Computed values

O6 Pd1 Sr1 Te1 [P312]; r²SCAN; conduction-band effective mass: 2.90 m₀